crystal; symmetry; case; theory; remark; result
germanium-antimony-tellurium-selenium glass (40 at.% Ge, 26 at.% Sb, 14 at.% Te and 20 at.% Se); -; -; r2SCAN+rVV10; a learned potential made the glass; "optical dielectric constant 18.6; static dielectric constant 28.7"
Heusler Ni2TiGa; Fm-3m; -; RPBE; -; "Ni spin moment 0.00 Bohr magnetons; Ti spin moment 0.00 Bohr magnetons"
InSb3S2Te4; Pm; -; PET-OMAD-S+D3(BJ) (machine-learned potential); -; mean atomic volume 27.1 Å³ per atom
YPtSb; No. 216; -; r2SCAN; -; formation enthalpy -1.36 eV per atom
SrSnV2O8; No. 15; N substitutional on O, site 8f at 0.23 0.23 0.21; r2SCAN with HSE06 band edges; further charges may be stable; "zero-phonon line energy E_ZPL for capture of an electron by the defect with charge 0 2.48 eV; relaxation energy for electron capture in charge state 0 0.95 eV; average phonon energy for electron capture in charge state 0 72 meV; lower-bound estimate of the Huang–Rhys parameter S for electron trapping in charge state 0 13.1; classical nonradiative multiphonon (NMP) barrier for electron capture in charge state 0 0.62 eV; PL peak position for radiative electron capture by the 0 charge state 1.53 eV"
Ba6Ag2AuO; No. 14; -; r2SCAN; -; "oxygen 2p occupation number per atom 5.4; centroid of the occupied O 2p PDOS (E_F = 0) -3.71 eV"
Ba2Cu3O5; No. 65; at 600 K; r2SCAN; -; "cubic anharmonicity of the forces at classical thermal amplitudes as a percentage of the harmonic term 27; 4ph percentage of the scattering rate of heat-carrying modes 12; tunnelling contribution as a percentage of thermal conductivity 17"
PdIn6Bi2; No. 189; -; r2SCAN+rVV10; -; worst-axis ρ_0λ 18.7 ×10⁻¹⁶ Ω m²
PbGe12Si3; P3m1; -; r2SCAN; -; formation enthalpy 0.08 eV per atom
TaSi4C5; No. 8; -; PBEsol; -; lowest zone-center optical phonon frequency (negative if imaginary) 115.2 cm-1
Sr3MgAg2; P4/mmm; -; HSE06; -; mean atomic volume 33.1 Å³ per atom
MnRhBi3; No. 65; -; r2SCAN+rVV10; -; "G 12.5 GPa; modulus of elasticity 34.4 GPa; Poisson's ratio 0.38; calculated density 10.4 g/cm^3; B 41.0 GPa; universal elastic anisotropy index 3.0"
β-K2Te2; P63/mmc; -; r2SCAN+rVV10; -; "per-axis rms displacement of K atoms from equilibrium at 0 K 0.069 Å; per-axis rms displacement of Te atoms from equilibrium at 0 K 0.050 Å"
L1₂-ordered Pt3Ag; -; -; LDA; -; lowest zone-center optical phonon frequency (negative if imaginary) 124.5 cm-1
c-In2O3; -; complex formed by a Ga substitutional on In and an In monovacancy; HSE06; -; "binding energy E_b (energy released on pairing) for Ga(In)^{0} + V(In)^{0} -> (Ga(In)–V(In))^{0} 0.42 eV; binding energy E_b (energy released on pairing) for Ga(In)^{0} + V(In)^{1-} -> (Ga(In)–V(In))^{1-} 0.35 eV; binding energy E_b (energy released on pairing) for Ga(In)^{0} + V(In)^{3-} -> (Ga(In)–V(In))^{3-} 0.01 eV"
Na2Cu4S3; C2/m; F on S's site, site 4i at 0.34 0 0.89, in the growth that favours it most; r2SCAN with HSE06 band edges; -; formation energy E_f of the defect with charge -1 for a Fermi level at the top of the valence band 2.25 eV